Simulation summary

CuCo4La (P-6m2) by r2SCAN -> magnetic moment on the lanthanum atom -0.22 μB
Pt2Ba3Sb4 (C2/m) by r2SCAN+rVV10 -> ρλ figure of merit along the worst transport axis 97.5 ×10⁻¹⁶ Ω m²